Calculated properties

MgH10As4O16 [No. 2] was studied in r²SCAN+rVV10, where its nearest neighbours (H–O) equals 0.98 Å, its nearest neighbours (As–O) equals 1.65 Å and its nearest neighbours (Mg–O) equals 2.05 Å.